Computed values

At the r2SCAN level, NbRu3 (I4/mmm) shows an avg. Bader vol. (Nb) of 12.1 Å3 and an avg. Bader vol. (Ru) of 15.4 Å3.

According to r2SCAN+U, Ba2NpMoO6 (I4/m) has an avg. Bader vol. (Ba) of 22.8 Å3, an avg. Bader vol. (Np) of 14.5 Å3, an avg. Bader vol. (Mo) of 12.0 Å3 and an avg. Bader vol. (O) of 13.4 Å3.

At the r2SCAN+U level, Cs4PuF7 (No. 12) shows an avg. Bader vol. (Cs) of 37.8 Å3, an avg. Bader vol. (Pu) of 19.0 Å3 and an avg. Bader vol. (F) of 19.3 Å3.

According to r2SCAN, Sr3Rh2O7 (No. 139) has an avg. Bader vol. (Sr) of 16.1 Å3, an avg. Bader vol. (Rh) of 10.2 Å3 and an avg. Bader vol. (O) of 12.6 Å3.

According to r2SCAN, Y3Pd2Cu4 (No. 12) has an avg. Bader vol. (Y) of 15.5 Å3, an avg. Bader vol. (Pd) of 24.5 Å3 and an avg. Bader vol. (Cu) of 18.5 Å3.

According to r2SCAN, SrPtAuGa2 (P4/nmm) has an avg. Bader vol. (Sr) of 18.3 Å3, an avg. Bader vol. (Pt) of 27.8 Å3, an avg. Bader vol. (Au) of 25.2 Å3 and an avg. Bader vol. (Ga) of 15.9 Å3.

According to r2SCAN, CaPd6Sb4 (No. 187) has an avg. Bader vol. (Ca) of 14.4 Å3, an avg. Bader vol. (Pd) of 19.0 Å3 and an avg. Bader vol. (Sb) of 21.8 Å3.

According to r2SCAN, V3W3Al (No. 2) has an avg. Bader vol. (V) of 11.6 Å3, an avg. Bader vol. (W) of 19.3 Å3 and an avg. Bader vol. (Al) of 9.8 Å3.

At the r2SCAN level, Ti4NbIr5 (P4/mmm) shows an avg. Bader vol. (Ti) of 8.8 Å3, an avg. Bader vol. (Nb) of 13.4 Å3 and an avg. Bader vol. (Ir) of 20.4 Å3.

At the r2SCAN level, Ni2Be4Si (No. 186) shows an avg. Bader vol. (Ni) of 15.8 Å3, an avg. Bader vol. (Be) of 2.1 Å3 and an avg. Bader vol. (Si) of 14.5 Å3.

According to r2SCAN, Cs3RbV2O7 (No. 12) has an avg. Bader vol. (Cs) of 34.2 Å3, an avg. Bader vol. (Rb) of 26.1 Å3, an avg. Bader vol. (V) of 7.7 Å3 and an avg. Bader vol. (O) of 18.5 Å3.

At the r2SCAN level, Ti3IrAl2N (No. 227) shows an avg. Bader vol. (Ti) of 10.5 Å3, an avg. Bader vol. (Ir) of 32.3 Å3, an avg. Bader vol. (Al) of 9.2 Å3 and an avg. Bader vol. (N) of 12.1 Å3.

According to r2SCAN, Y2TaRh4Ge3 (P-4m2) has an avg. Bader vol. (Y) of 15.4 Å3, an avg. Bader vol. (Ta) of 15.9 Å3, an avg. Bader vol. (Rh) of 20.5 Å3 and an avg. Bader vol. (Ge) of 16.7 Å3.

At the r2SCAN level, Sr3CaCl4F4 (No. 99) shows an avg. Bader vol. (Sr) of 16.6 Å3, an avg. Bader vol. (Ca) of 12.7 Å3, an avg. Bader vol. (Cl) of 28.5 Å3 and an avg. Bader vol. (F) of 13.3 Å3.

At the r2SCAN level, Fr2RaP2O6 (R-3m) shows an avg. Bader vol. (Fr) of 38.4 Å3, an avg. Bader vol. (Ra) of 28.5 Å3, an avg. Bader vol. (P) of 5.5 Å3 and an avg. Bader vol. (O) of 17.9 Å3.

At the r2SCAN+rVV10 level, C12H12N2O2S (No. 2) shows an avg. Bader vol. (C) of 8.9 Å3, an avg. Bader vol. (H) of 6.0 Å3, an avg. Bader vol. (O) of 17.4 Å3, an avg. Bader vol. (N) of 13.1 Å3 and an avg. Bader vol. (S) of 28.9 Å3.

At the r2SCAN level, KBiBeF6 (No. 11) shows an avg. Bader vol. (K) of 19.4 Å3, an avg. Bader vol. (Bi) of 15.8 Å3, an avg. Bader vol. (Be) of 1.3 Å3 and an avg. Bader vol. (F) of 14.7 Å3.

At the r2SCAN+rVV10 level, EuUBr6 (No. 15) shows an avg. Bader vol. (Eu) of 20.0 Å3, an avg. Bader vol. (U) of 20.5 Å3 and an avg. Bader vol. (Br) of 41.3 Å3.

According to r2SCAN, Mg8In3Ga2 (No. 65) has an avg. Bader vol. (Mg) of 8.6 Å3, an avg. Bader vol. (In) of 43.7 Å3 and an avg. Bader vol. (Ga) of 51.2 Å3.

According to r2SCAN, LaAg3Ga (No. 63) has an avg. Bader vol. (La) of 23.8 Å3, an avg. Bader vol. (Ag) of 21.8 Å3 and an avg. Bader vol. (Ga) of 19.5 Å3.

At the r2SCAN level, CaGaAl (P63mc) shows an avg. Bader vol. (Ca) of 14.1 Å3, an avg. Bader vol. (Ga) of 31.4 Å3 and an avg. Bader vol. (Al) of 19.5 Å3.

At the r2SCAN+rVV10 level, C13H22O (P21) shows an avg. Bader vol. (C) of 8.1 Å3, an avg. Bader vol. (H) of 6.9 Å3 and an avg. Bader vol. (O) of 16.8 Å3.

According to r2SCAN+U+rVV10, RbMnICl2 (No. 11) has an avg. Bader vol. (Rb) of 29.1 Å3, an avg. Bader vol. (Mn) of 13.7 Å3, an avg. Bader vol. (I) of 57.7 Å3 and an avg. Bader vol. (Cl) of 32.7 Å3.

According to r2SCAN, La2ZnGa4Al3 (No. 115) has an avg. Bader vol. (La) of 23.4 Å3, an avg. Bader vol. (Zn) of 17.8 Å3, an avg. Bader vol. (Ga) of 25.4 Å3 and an avg. Bader vol. (Al) of 12.4 Å3.

At the r2SCAN level, Pt2Ag13 (P-1) shows an avg. Bader vol. (Pt) of 19.4 Å3 and an avg. Bader vol. (Ag) of 16.5 Å3.

At the r2SCAN level, Rh2PdZn9 (P4/mmm) shows an avg. Bader vol. (Rh) of 17.4 Å3, an avg. Bader vol. (Pd) of 17.5 Å3 and an avg. Bader vol. (Zn) of 12.3 Å3.

According to r2SCAN+rVV10, C2H6N2O (No. 14) has an avg. Bader vol. (C) of 6.3 Å3, an avg. Bader vol. (H) of 4.5 Å3, an avg. Bader vol. (O) of 15.5 Å3 and an avg. Bader vol. (N) of 14.5 Å3.

At the r2SCAN level, TiNiPtGa (No. 119) shows an avg. Bader vol. (Ti) of 9.3 Å3, an avg. Bader vol. (Ni) of 12.8 Å3, an avg. Bader vol. (Pt) of 20.7 Å3 and an avg. Bader vol. (Ga) of 12.7 Å3.

At the r2SCAN+rVV10 level, K3Ga2Sb2 (Immm) shows an avg. Bader vol. (K) of 24.1 Å3, an avg. Bader vol. (Ga) of 28.2 Å3 and an avg. Bader vol. (Sb) of 53.2 Å3.

At the r2SCAN level, Hf2TaAg (No. 123) shows an avg. Bader vol. (Hf) of 16.9 Å3, an avg. Bader vol. (Ta) of 22.8 Å3 and an avg. Bader vol. (Ag) of 22.9 Å3.

According to r2SCAN+rVV10, La4PCl5 (No. 12) has an avg. Bader vol. (La) of 24.0 Å3, an avg. Bader vol. (P) of 29.7 Å3 and an avg. Bader vol. (Cl) of 33.0 Å3.

According to r2SCAN+U+rVV10, Ti2I2BrCl (Pmn21) has an avg. Bader vol. (Ti) of 13.0 Å3, an avg. Bader vol. (I) of 45.2 Å3, an avg. Bader vol. (Br) of 34.2 Å3 and an avg. Bader vol. (Cl) of 30.6 Å3.